We ran MACE-MPA-0 (machine-learned potential) on CdHg₂Zn₂Se₅ (I4̄m2) and found that its unit cell volume (20 atoms) is 554.8 Å³.